Rb3YNp2Se6 (C2/m) by r2SCAN+rVV10 => CBM effective mass 0.50 m_0
CrPb2Cl6 (#14) by r2SCAN+U+rVV10 => Néel transition temperature 3.0 K, mean-field estimate of the ordering temperature 4.0 K, asymptotic Curie temperature -0.32 K, magnon energy bandwidth 0.75 meV, maximum magnon velocity 0.37 km s⁻¹, min. magnon speed 0.14 km s⁻¹
HfCo4Pd (F-43m) by r²SCAN => unscreened plasma energy of the conduction electrons 3.69 eV, lowest bulk plasmon energy 9.35 eV, localized surface plasmon resonance quality factor −ε1/ε2 at 633 nm 0.36, solar absorptance of an opaque sample 36 %, T_vis of a 10 nm film 23 %, mean ε2 over 800–2500 nm (interband only, no Drude term) 55
Bi2Ba6K3SbO3 (#12) by HLE16 => harmonic mean of the directional hole effective masses 0.384 m_0
MoSe2(0001) (P6_3/mmc) grown on CoAsS(010) (Pca2_1) by r2SCAN+rVV10 with HSE06 band edges => valence-band edge of MoSe2 above that of CoAsS 0.73 eV, conduction-band edge of MoSe2 above that of CoAsS 0.35 eV
PdFe4W (#216) by r²SCAN => plasma frequency 3.72 eV, root-mean-square Fermi velocity 3.16 ×10⁵ m/s, product of electrical resistivity ρ and carrier mean free path λ 11.9 ×10⁻¹⁶ Ω m², transport spin polarisation -4 %
Al2GeTe (#122), 300 K by r2SCAN+rVV10 => median heat-carrier MFP 380 nm, median heat-carrier speed 2.5 km s⁻¹, κ-weighted median phonon relaxation time 140 ps
CsHF2 (R-3m) by r²SCAN => theoretical band-gap energy 6.9 eV
SrNi2TeO6 (R3), at 300 K by r2SCAN+U => κL along a in a single 100 nm grain 3.3 W/m-K, κL ∥ b (within one 100 nm grain) 3.3 W/m-K, single-grain lattice thermal conductivity κl (c axis, 100 nm grain) 2.4 W/m-K
C12H24CoN18O10 (#2) by r2SCAN+rVV10 => CBM effective mass 33.00 m_0
HgCu2SiTe2Se2 (#5), H in an interstitial position (H_i), growth conditions giving the lowest defect formation energy by r2SCAN+rVV10 with HSE06 band edges => formation energy ΔEf with the Fermi level at the center of the bandgap 1.67 eV
Ga4SnS7 (Pc), at 300 K by r²SCAN => κL along a in a single 100 nm grain 1.0 W/m-K, κL ∥ b (within one 100 nm grain) 0.64 W/m-K, single-grain lattice thermal conductivity κl (c axis, 100 nm grain) 0.73 W/m-K
Cu2Sr3 (#148) by r²SCAN => EFG Vzz (Cu) -2.43 ×10²¹ V/m², asymmetry parameter η of the Cu EFG tensor 0.73, Cu quadrupolar coupling magnitude 12.9 MHz, Cu NQR frequency ν_NQR (highest line) 7.00 MHz
HgC4N2H4Cl2 (#12) by r2SCAN+rVV10 (remark: without LO-TO splitting) => highest optical phonon frequency at Γ 3189 1/cm
Pd2SeI2 (#92), temperature: 300 by Boltzmann equation in r2SCAN => Tr(κL)/3 (r2SCAN, T = 300 K) 0.66 W/m-K, minimum principal component of κph(300 K) from the BTE at the r²SCAN level 0.63 W/m-K, lattice thermal conductivity anisotropy ratio κ_max/κ_min at 300 K (BTE, r2SCAN) 1.14, mean fractional phonon linewidth at T = 300 K from r²SCAN Boltzmann transport calculations 4.39 %, wave-like tunneling fraction of the lattice thermal conductivity at 300 K from the Boltzmann transport equation with r2SCAN 21.30 %
Ti3WCo2 (P4/mmm) by r²SCAN => cell volume per atom 14 Å^3/atom
CdCa2O3 (#15), (10-1) face by r²SCAN => surface ionization potential 4.3 eV
Al4GaSbAs4 (#44) by PBEsol+D3(BJ) => harmonic mean of the directional hole effective masses 0.302 m_0
chalcopyrite-type BeSiP2 by full matrix elements in PBEsol, on HSE06's bands => mobility of electrons from a full-matrix-element calculation 560 cm²/Vs, μp (full-matrix-element calculation) 320 cm²/Vs
Co2MnSn (Fm-3m), (331) surface by GGA-PBEsol => electron work function 4.3 eV
Tb4CS2 (#65) by r²SCAN (remark: 4f moments left out) => total magnetic moment per atom 0.0 μB per atom
NbRh3 (Pm-3m) by r²SCAN => C11 432 GPa, C12 196 GPa, C44 193 GPa
Zn2SeS (P-4m2), N on S's site, in the growth that favours it most by r2SCAN with HSE06 band edges => defect formation energy at the valence band maximum (q = +1) 3.12 eV, defect formation energy at the valence band maximum (q = 0) 2.90 eV, defect formation energy at the valence band maximum (q = -1) 3.00 eV
Mo3WV2 (#65) by r²SCAN => ε″ (interband, 0.5 eV) 68, ε″ (interband, 0.75 eV) 49, ε″ (interband, 1 eV) 39, ε″ (interband, 1.25 eV) 38, ε″ (interband, 1.5 eV) 33, ε″ (interband, 2 eV) 26
Ba2Pd6BiTe (C2/m) by r2SCAN+rVV10 => per-atom electron population of the occupied Ba(5p) states 6.0, occupied Ba 5p band centre relative to EF -13.74 eV, per-atom electron population of the occupied Pd(4d) states 9.5, occupied Pd 4d band centre relative to EF -2.75 eV, per-atom electron population of the occupied Bi(6s) states 1.6, occupied Bi 6s band centre relative to EF -11.70 eV
AlInN2(010) (Pmc2_1) [wurtzite (10-10)] grown on BaPdS2(110) (Cmcm) by r2SCAN+rVV10 with HSE06 band edges => valence-band edge of AlInN2 above that of BaPdS2 -0.774 eV, conduction-band edge of AlInN2 above that of BaPdS2 0.538 eV
Al3PtHf2 (#194) by r²SCAN => EFG Vzz (Al) 1.10 ×10²¹ V/m², asymmetry parameter η of the Al EFG tensor 0.38
NbMoCo (P1) by GGA-PBEsol => cell volume per atom 14 Å^3/atom
Ni3C (#167) by SevenNet-l3i5 (machine-learned potential) => cell volume per atom 10 Å^3/atom
PtCuCaO4 (#74) by r2SCAN+U => Cu spin moment magnitude (with SOC) 0.67 μB
RuNbB (#51), (100) face, Ru-terminated, with RuNbB beneath by r²SCAN => electron work function 4.0 eV
MnIr5Nb2 (#38) by PBEsol+DMFT => maximum long-time d-shell magnetic moment in the paramagnetic phase 2.713 μB, max. d-shell μ_inst 3.111 μB